DFT results

Task: estimate the a learned potential (on structures that it relaxed and DFT didn't) result for CaO2 [C2/c] (ion: H, by: interstitial, directions: 3).
Answer: MLFF-predicted migration energy Em for 3D diffusion of H_i 0.40 eV